Mn2CrSbO6 in P21/c, (011) surface by r2SCAN -> surface ionization potential (IP) 4.73 eV
LiHg2AlSe4 in #82 by r2SCAN -> cell length a 5.906 angstrom, length of lattice vector c 11.91 angstrom, D_calc 6.003 g/cm³, mean nearest-neighbour (NN) spacing 2.485 angstrom, distance from selenium to the closest atom in its first coordination shell 2.400 angstrom, maximum distance from Se to its first-shell neighbors 2.688 angstrom
Mg6Ni5 in #71 by r2SCAN -> Ni 3d projected DOS at the Fermi level (states/eV per Ni atom) 0.37
C15H11Cl2NO2 in P-1 by r²SCAN+rVV10 -> cell volume per atom 10.5 Å³/atom
V4Cr3Ni in #47 by r2SCAN -> single-crystal elastic constant C44 95.6 GPa, single-crystal elastic constant C55 65.8 GPa, single-crystal elastic constant C66 67.0 GPa
Ba2CuCoN2 in Fmmm by r2SCAN -> D_calc 5.78 g/cm³, energy relative to the most stable decomposition products 34 meV per atom, cohesion energy 4.20 eV/atom, DOS at the Fermi level 0.12 per eV per atom
Ba3WO6 in #148, for T = 600 K by r2SCAN -> upper cut-off frequency enclosing 50% of the integrated spectral thermal conductivity κ(ω) 35 cm⁻¹, upper cut-off frequency enclosing 90% of the integrated spectral thermal conductivity κ(ω) 115 cm⁻¹
Na2GeMoN4 in #82 by DD-RSH-CAM -> calculated energy band gap 3.65 eV
wurtzite BeTe in P63mc, Be vacancy, in the growth that favours it most by r²SCAN with HSE06 band edges -> defect formation energy at the valence band maximum (q = +2) 2.95 eV, defect formation energy at the valence band maximum (q = 0) 2.17 eV, defect formation energy at the valence band maximum (q = -1) 2.32 eV, defect formation energy at the valence band maximum (q = -2) 2.93 eV
CuIn5Te8 in C2 by r²SCAN+rVV10 -> single-crystal elastic constant C44 22.2 GPa, single-crystal elastic constant C55 9.4 GPa, single-crystal elastic constant C66 21.9 GPa, single-crystal elastic constant C15 0.2 GPa, single-crystal elastic constant C25 0.0 GPa, single-crystal elastic constant C35 -0.5 GPa
TiPt2Al in #225 by BEEF-vdW -> cell volume per atom 15.6 Å³/atom
MgRh2RuO6 in #146 by r2SCAN -> opposite-spin valence band edge below the VBM 0.28 eV, conduction band edge splitting ΔEc between spin channels 0.97 eV
PbPtO3 in #63 by LDA (remark: doubtful: the gap is so narrow that the bands may be inverted) -> hole eff. mass (directional harmonic avg.) 0.760 m0
Y2Zr3O9 in #2 by HSE06 -> calculated energy band gap 5.44 eV
Y3MgPd12 in #123 by r2SCAN -> bare intraband plasma frequency ħω_p 4.13 eV, unscreened plasma energy (minimum over polarisation directions) 3.58 eV, energy of the lowest-lying plasmon 9.27 eV, total solar absorptance of an opaque surface 48 %, visible light transmission (VLT) through a 10 nm film 21 %, hyperbolic window width 0.00 eV
Na2NdBiS4 in #10 by r2SCAN -> me* 0.41 m0
Ba3AuP in #11 by r²SCAN+rVV10 -> lightness (L*) 61, color coordinate a* -4, colour coordinate b* -5, CIELAB chroma C* 7
AlN(11-20) on Rh2O3(100) by r²SCAN+rVV10 with HSE06 band edges -> valence band offset Ev(film) − Ev(substrate) -1.00 eV, conduction band offset Ec(film) − Ec(substrate) 2.08 eV
Ni8PtSi4B2 in #121 by r2SCAN -> calculated energy gap including spin-orbit interaction 0.00 eV
Mg3Se2S in #9, vanadium incorporated on the magnesium sublattice by r²SCAN+rVV10, against HSE06's band edges -> donor transition level below the conduction band minimum 1.67 eV, distance of the deepest charge transition level from the closer band edge 1.67 eV
NbWAl in #74 by PBEsol+DMFT -> largest screened d-shell local moment in the paramagnetic phase 0.130 μ_B, instantaneous d-shell moment (maximum over sites) 1.743 μ_B, QP mass enhancement 1.074
C2ZnN2Se2 in C2/m, at 0.5 GPa by r²SCAN+rVV10 -> calculated energy band gap 1.46 eV
CdZn7Se8 in #216, electrons as charge carriers by HSE06 + SOC -> Seebeck coefficient at 600 K and a carrier concentration of 1e+18 cm⁻³ -328 uV/K, Seebeck coefficient at 600 K and a carrier concentration of 1e+19 cm⁻³ -149 uV/K, Seebeck coefficient at 600 K and a carrier concentration of 1e+20 cm⁻³ -44 uV/K
Co6GaAl5 in #65 by r2SCAN -> E_form -0.48 eV/atom